DFT results

Q: What does DFT-r2SCAN give for Ba2Au3GaAl4 in P-4m2?
A: The elastic constant (C11) is 118 GPa, the elastic constant (C12) is 35.7 GPa, the elastic constant (C13) is 56.8 GPa, the elastic constant (C33) is 93.7 GPa, the elastic constant (C44) is 33.3 GPa and the elastic constant (C66) is 20.1 GPa.

Q: What does DFT-r2SCAN give for LaFeAl11 in C2/m?
A: The elastic constant (C46) is -10.3 GPa.

Q: What does DFT-r2SCAN give for Ti6C3O2N in C2/m?
A: The elastic constant (C46) is 9.0 GPa.

Q: What does DFT-r2SCAN give for IrAsP in P21?
A: The elastic constant (C44) is 113 GPa, the elastic constant (C55) is 106 GPa, the elastic constant (C66) is 131 GPa, the elastic constant (C15) is 16.6 GPa, the elastic constant (C25) is -21.2 GPa and the elastic constant (C35) is -31.5 GPa.

Q: What does DFT-r2SCAN give for Mn2Rh5ZnB2 in P4/mbm?
A: The elastic constant (C11) is 315 GPa, the elastic constant (C12) is 148 GPa, the elastic constant (C13) is 139 GPa, the elastic constant (C33) is 387 GPa, the elastic constant (C44) is 104 GPa and the elastic constant (C66) is 94.4 GPa.

Task: estimate the DFT-r2SCAN result for Sr3B6O11F2 in P2_1.
Answer: elastic constant (C46) 14.4 GPa

Q: What does DFT-r2SCAN give for La2Au3Sb in Fmmm?
A: The elastic constant (C11) is 92.8 GPa, the elastic constant (C12) is 44.3 GPa, the elastic constant (C13) is 49.7 GPa, the elastic constant (C22) is 158 GPa, the elastic constant (C23) is 88.7 GPa and the elastic constant (C33) is 154 GPa.

Task: estimate the DFT-r2SCAN result for Yb2O2(CN2) in P-3m1.
Answer: elastic constant (C11) 199 GPa, elastic constant (C12) 94.6 GPa, elastic constant (C13) 92.9 GPa, elastic constant (C33) 262 GPa, elastic constant (C44) 4.1 GPa and elastic constant (C14) -4.2 GPa

Task: estimate the r2SCAN+rVV10 result for AgPd2Te4 in P2/m.
Answer: elastic constant (C11) 100 GPa, elastic constant (C12) 46.7 GPa, elastic constant (C13) 47.8 GPa, elastic constant (C22) 118 GPa, elastic constant (C23) 58.5 GPa and elastic constant (C33) 82.3 GPa

Task: estimate the DFT-r2SCAN result for Ca2MgIn in Fm-3m.
Answer: elastic constant (C11) 45.1 GPa, elastic constant (C12) 26.9 GPa and elastic constant (C44) 38.8 GPa

Task: estimate the DFT-r2SCAN result for TaMnFeGa in F-43m.
Answer: elastic constant (C11) 184 GPa, elastic constant (C12) 143 GPa and elastic constant (C44) 112 GPa

Task: estimate the DFT-r2SCAN result for YPd6O8 in Fm-3m.
Answer: elastic constant (C11) 192 GPa, elastic constant (C12) 139 GPa and elastic constant (C44) 39.4 GPa

Q: What does r2SCAN+rVV10 give for BaSb2 in P2_1/m?
A: The elastic constant (C11) is 59.4 GPa, the elastic constant (C12) is 27.1 GPa, the elastic constant (C13) is 25.9 GPa, the elastic constant (C22) is 70.9 GPa, the elastic constant (C23) is 22.7 GPa and the elastic constant (C33) is 38.3 GPa.

Q: What does DFT-r2SCAN give for orthorhombic Tl-2201 in Cmce?
A: The elastic constant (C11) is 138 GPa, the elastic constant (C12) is 58.7 GPa, the elastic constant (C13) is 44.8 GPa, the elastic constant (C22) is 127 GPa, the elastic constant (C23) is 51.6 GPa and the elastic constant (C33) is 125 GPa.

Q: What does r2SCAN+U give for CaBiCr2O6 in Pmn2_1?
A: The elastic constant (C44) is 80.7 GPa, the elastic constant (C55) is 93.9 GPa and the elastic constant (C66) is 111 GPa.

Task: estimate the DFT-r2SCAN result for Au6InSb in I4/mmm.
Answer: elastic constant (C11) 140 GPa, elastic constant (C12) 74.1 GPa, elastic constant (C13) 102 GPa, elastic constant (C33) 232 GPa, elastic constant (C44) 16.5 GPa and elastic constant (C66) 9.0 GPa